First-principles data

CuGaSeS (I212121), self-trapped hole | r2SCAN (remark: no self-trapped carrier was found) | trapping energy 0.00 eV
chalcopyrite Ga2AsP (I-42d), P vacancy | r2SCAN with HSE06 band edges (remark: further charges may be stable) | zero phonon line (electron capture at charge +1) 1.16 eV | relaxation energy (electron capture at charge +1) 0.37 eV | mean phonon energy (electron capture at charge +1) 16 meV | lower bound on the Huang Rhys factor (electron capture at charge +1) 22.8 | classical barrier to nonradiative capture (electron capture at charge +1) 0.42 eV | emission peak if radiative (electron capture at charge +1) 0.79 eV
CaZr2Zn3 (P4/mmm) | r2SCAN | quadrupole coupling size (Zr) 20.2 MHz | highest NQR line (Zr) 6.07 MHz
K3Pu2Cl8 (Cmmm) | r2SCAN+rVV10 | energy of formation -2.4 eV/atom
melt-quenched amorphous Hf–O (33.3 at.% Hf and 66.7 at.% O), interstitial H (H_i) | HSE06 (remark: this method failed its lab check; a learned potential made the glass; the carrier often lies away from the defect) | standard deviation over sites of the transition level above valence band (+1/0) 0.17 eV | standard deviation over sites of the transition level above valence band (0/-1) 0.46 eV
CoAsS (Pmn21) | r2SCAN shifted to the HSE06 gap | refractive index at long wavelengths 3.91 | electronic permittivity 15.3 | refractive index at 589 nm 5.13 | birefringence at long wavelengths 0.159 | birefringence at 589 nm 0.481 | onset of direct absorption at 1 per μm 1.81 eV
LaAuAs (P3m1) | r2SCAN | absorption of a small sphere in water (400 to 700 nm) 13 μm²/μm³ | absorption of a small sphere in water (700 to 1350 nm) 4.9 μm²/μm³
rock-salt ZrC (Fm-3m) | r2SCAN | net moment 0.0 μB/atom
AgZnInTe3 (C2221), temperature: 600, bands: hse06, carriers: electrons, doping: 19 | phonons at Γ and the response to a field (r2SCAN+rVV10) | static permittivity, as AMSET was given it 11.6 | polar phonon's effective energy 21 meV
bilayer with Sb2Te2Se on top of PtSTe | r2SCAN+rVV10 | binding energy 15.25 meV/Å² | spacing 3.777 Å | interface dipole 0.089 eV
zinc-blende BP | r2SCAN | density 2.97 g/cm³ | energy above competing phases -294 meV/atom | cohesive energy 5.27 eV/atom; vs measured: density 2.97 g/cm³ (cubic), cohesive energy 984 kJ/mol (heats of formation)
InVF6 (P-31c) | r2SCAN+U | bulk over shear modulus 1.33 | longitudinal sound speed 4.26 km/s | transverse sound speed 2.61 km/s | mean sound speed 2.88 km/s | Debye temperature 364 K | minimum lattice thermal conductivity 0.95 W/(m K)
Ti5VFe4(105) surface (P4/mmm) | r2SCAN | surface energy 2.5 J/m2
SrAl2TeO6 (C2/c) | HSE06 | electronic permittivity 3.13 | refractive index 1.77 | birefringence 0.102 | reflectance below the gap 0.077 | electronic polarisability 13.8 Å³ per formula unit
C7H8N2O4S (P-1) | r2SCAN+SOC | valence spin splitting 0.00 meV | valence spin splitting coefficient α 0.00 eV Å | conduction spin splitting 0.00 meV | conduction spin splitting coefficient α 0.00 eV Å
SrCoNiGe2 (I-4m2) | r2SCAN | mean Bader basin volume (Sr) 17.8 Å³ | mean Bader basin volume (Co) 14.6 Å³ | mean Bader basin volume (Ni) 14.9 Å³ | mean Bader basin volume (Ge) 21.0 Å³